Calculated properties

MgV2O5 (Cmcm)
functional: GGA-PBEsol
volume of the conventional unit cell: 401.9 Å³
number of formula units Z: 4

hcp Pb (P63/mmc, no. 194)
functional: LDA
volume of the conventional unit cell: 57.59 Å³
number of atoms in the cell: 2

rhombohedral Y2ScAlN4 (R-3m, no. 166)
functional: SevenNet-0 (machine-learned potential)
cell volume V (hexagonal axes): 297.1 Å³
number of atoms in the cell: 24

tetragonal K5La4Si4O16F (I-4, no. 82)
functional: r²SCAN
unit cell volume (60 atoms): 867.0 Å³

GePtO4 (I41md)
functional: HSE06
unit cell volume: 240.2 Å³
number of atoms in the cell: 24
volume per atom: 10.01 Å³

orthorhombic Ge2N2O (Cmc21, no. 36)
functional: MACE-MPA-0 (machine-learned potential)
volume of the unit cell (Z = 4): 283.1 Å³

monoclinic Zr2WHfSi4 (Pm, no. 6)
functional: SevenNet-0 (machine-learned potential)
cell volume: 134.0 Å³
number of atoms in the cell: 8

cubic Fr2RbSbBr6 (Fm-3m, no. 225)
functional: r2SCAN+rVV10
cell volume V (40 atoms): 1685 Å³

CuZnScO3 (R3m)
functional: HSE06
unit-cell volume (hexagonal axes, 18 atoms): 225.0 Å³
volume per atom: 12.50 Å³

monoclinic C24Cl16N2 (P21/c, no. 14)
functional: r2SCAN+rVV10
cell volume V (84 atoms): 1451 Å³

trigonal ScGe2InSe5 (P3m1, no. 156)
functional: LDA
cell volume V (9 atoms): 209.2 Å³

Sc2NiZn (P4/mmm)
functional: GGA-PBEsol
unit cell volume (4 atoms): 66.39 Å³

Ta4Nb2C3 (P3m1)
functional: PET-OMAD-S (machine-learned potential)
cell volume V: 123.0 Å³
number of formula units Z: 1
volume per atom: 13.67 Å³

tetragonal NaIn2SbTe2 (I-4m2, no. 119)
functional: rev-vdW-DF2
unit-cell volume (12 atoms): 460.4 Å³
volume per atom: 38.36 Å³

orthorhombic LaYTe4S2 (Amm2, no. 38)
functional: r2SCAN+rVV10
conventional cell volume: 443.4 Å³
number of atoms in the cell: 16

monoclinic GeSn2S3Se3 (Cm, no. 8)
functional: r2SCAN+rVV10
cell volume V: 424.4 Å³
number of atoms in the cell: 18
volume per atom: 23.58 Å³

HfMnNi6 (P63/mmc)
functional: r²SCAN
unit cell volume: 191.4 Å³
number of formula units Z: 2
volume per atom: 11.96 Å³

tetragonal MgCoSn (P4/nmm, no. 129)
functional: r²SCAN
remark: doubtful
unit cell volume (Z = 2): 110.7 Å³

CuScSeTe (R3m)
functional: GGA-PBEsol
volume of the unit cell (hexagonal axes, 12 atoms): 314.2 Å³

Cs4MnFe3O8 (P1)
functional: HSE06
unit cell volume: 319.8 Å³
number of formula units Z: 1

hexagonal ScTaZn4 (P63mc, no. 186)
functional: PET-OMAD-S (machine-learned potential)
cell volume V: 181.3 Å³
number of formula units Z: 2

trigonal Pt3Li2 (P-3m1, no. 164)
functional: LDA
unit cell volume: 67.87 Å³
number of atoms in the cell: 5

tetragonal KNdTe4 (P4/nbm, no. 125)
functional: r2SCAN+rVV10
volume of the conventional unit cell (12 atoms): 417.7 Å³
volume per atom: 34.81 Å³

BaAlGeH (P3m1)
functional: PET-MAD-S 1.6 (machine-learned potential)
volume of the unit cell: 86.06 Å³
number of formula units Z: 1